DFT results

crystal	symmetry	theory	remark	energy of formation [eV/atom]
SiGeO4	No. 5	DFT-r2SCAN	-	-2.39
VNiGe	No. 62	DFT-r2SCAN	-	-0.35
Ge2Si3Se5	No. 5	r2SCAN+rVV10	-	-0.31
TiCr2SiC4	No. 156	WC	-	0.14
ScGa5As	No. 123	DFT-r2SCAN	-	-0.21
Zr2BeBN	No. 166	DFT-r2SCAN	-	-1.20
Ni3Cu6Sn2Bi	No. 156	SevenNet-l3i5 (machine-learned potential)	-	0.06
Y2CrAuC	P4/mmm	DFT-r2SCAN	-	-0.55
Ti4ZnGeC2	No. 187	DFT-r2SCAN	-	-0.76
C15 LuRh2	-	BEEF-vdW, with its ensemble's spread	-	-0.72
Zr3N4	C2/m	DFT (LDA)	doubtful: it includes the strain energy of another functional's geometry	-1.91
RuBiAsO	No. 129	DFT-r2SCAN	-	-0.58
Sc4Zn	No. 139	DFT-PBEsol	-	-0.12
In4Bi3Se	No. 121	DFT-PBEsol	-	-0.02
Ge3Te2Se	No. 164	r2SCAN+rVV10	-	-0.06
Cd5SSe2Te2	No. 8	r2SCAN+D4	doubtful: it includes the strain energy of another functional's geometry	-0.67